First-principles data

Crystal & Space group & Theory & Result \\
\hline
PdAl$_{2}$ intermetallic & Fm$\bar{3}$m, No. 225 & DFT-PBE & unit cell volume 209.9 Å³; number of formula units Z 4 \\
6R-CaGe2 & R-3m & DFT-PBEsol & unit cell volume (hexagonal axes, 18 atoms) 412.3 Å³ \\
Y$_{2}$O$_{2}$(CO$_{3}$) & C2/c, No. 15 & DFT-r2SCAN & unit cell volume 1163 Å³; number of formula units Z 12 \\
potassium sodium telluride (KNaTe) & Pnma, No. 62 & r²SCAN+rVV10 & unit cell volume (12 atoms) 398.4 Å³ \\
CaFCl & P3m1, No. 156 & PBE+D3(BJ) & unit cell volume 181.2 Å³; number of formula units Z 3 \\
K2GaAlF6 & R-3 & DFT-r2SCAN & unit cell volume (hexagonal axes) 456.6 Å³; number of formula units Z 3 \\
Sc$_{6}$PtCu$_{5}$ intermetallic & Cmmm, No. 65 & PET-OMat-S (machine-learned potential) & unit cell volume (24 atoms) 415.7 Å³ \\
thallium copper nickel fluoride (Tl$_{2}$CuNiF$_{6}$) & P4/mmm, No. 123 & r²SCAN+U & unit cell volume (10 atoms) 137.9 Å³ \\